First-principles data

HSE06 + SOC run on In0.125Al0.8125Ga0.0625Sb/Al0.1875Ga0.8125Sb on GaSb(001) finished: electron barrier from the first layer into the second = -0.292 eV, hole barrier from the first layer into the second = -0.226 eV, theoretical first layer's gap = 1.318 eV, theoretical second layer's gap = 0.800 eV
r2SCAN meta-GGA run on Sc2CuZn5 (Cmcm, No. 63) finished: electrons per atom (filled shells, Sc 3d) = 2.1, band centre from the Fermi level (filled shells, Sc 3d) = -1.65 eV, electrons per atom (filled shells, Cu 3d) = 9.7, band centre from the Fermi level (filled shells, Cu 3d) = -3.15 eV, electrons per atom (filled shells, Zn 3d) = 10, band centre from the Fermi level (filled shells, Zn 3d) = -7.51 eV
r2SCAN meta-GGA run on spinel CdCr2Se4, at 600 K finished: lattice thermal conductivity = 3.9 W/(m K), isotopically pure lattice thermal conductivity = 4.0 W/(m K), lattice thermal conductivity in 100 nm grains = 2.4 W/(m K), lattice thermal diffusivity = 2.2 mm²/s, isochoric heat capacity = 1.81 MJ/(m³ K), heat capacity weighted anharmonic linewidth percent of frequency = 1.8
SevenNet-l3i5 (machine-learned potential) run on Mg2Cd3Se2Te3 (Imm2) finished: formation energy = -0.71 eV per atom
r2SCAN+rVV10 shifted to the HSE06 gap run on C14H10O5 (C2/c) finished: refractive index at 589 nm (at 47° from a) = 1.63, refractive index at 589 nm (along b) = 1.89, refractive index at 589 nm (at 33° from c) = 2.02
r2SCAN meta-GGA run on Mg4In3Al (P4/mmm, No. 123) finished: width of hyperbolic range = 0.00 eV, mean interband ε2 from 800 to 2500 nm = 40
r2SCAN+rVV10 run on Gd3BiO4Br4 (Amm2, No. 38) finished: field gradient Vzz (Bi) = -19.6 ×10²¹ V/m², field gradient's asymmetry (Bi) = 0.09, quadrupole coupling size (Bi) = 201 MHz, highest NQR line (Bi) = 33.4 MHz
r2SCAN meta-GGA run on K3MnGa2O6(OH)4 (P1) finished: volume = 14.0 Å³ per atom
r2SCAN shifted to the HSE06 gap run on Li3Rh2NpS6 (C2/m, No. 12) finished: refractive index at long wavelengths = 3.28, electronic permittivity = 10.7, refractive index at 589 nm = 2.84, birefringence at long wavelengths = 0.657, birefringence at 589 nm = 0.175, onset of direct absorption at 1 per μm = 1.41 eV
r2SCAN+U run on SrPuCl4 (C2/c, No. 15) finished: nearest neighbours (Pu–Cl) = 2.93 Å, nearest neighbours (Sr–Cl) = 3.00 Å
HSE06 hybrid DFT run on Mg2Pt9Ni (P4/mmm) finished: elastic constant C33 = 306.0 GPa, elastic constant C44 = 103.2 GPa, Poisson's ratio (Hill average) = 0.335, longitudinal speed of sound in a polycrystal = 4.364 km/s, transverse speed of sound in a polycrystal = 2.172 km/s, elastic Debye temperature = 296.2 K
r2SCAN meta-GGA run on Li2CaPbF8 (I-4, No. 82) finished: mean Bader charge (Li) = 0.92 e, mean Bader charge (Ca) = 1.70 e, mean Bader charge (Pb) = 2.54 e, mean Bader charge (F) = -0.76 e